[DFT (r2SCAN)] monoclinic Cr2TiS4 (100) surface [C2/m]: surface energy per unit area = 0.52 J m⁻²
[DFT (r2SCAN)] orthorhombic Sr3PtP4 [Immm]: mean Bader effective charge QB of Sr = 1.42 e, mean Bader effective charge QB of Pt = -0.53 e, mean Bader effective charge QB of P = -0.93 e
[r²SCAN with HSE06 band edges] cubic Zn4P6N12S [I-43m], F_S (remark: further charges may be stable): PL band width W(300 K) for hole capture by the -1 state = 0.70 eV
[DFT (r2SCAN)] cubic Ni7Pd [Fm-3m]: volume dependence of the magnetic moment, ∂ln m/∂ln V = 0.55, modulus of hydrostatic compression = 195 GPa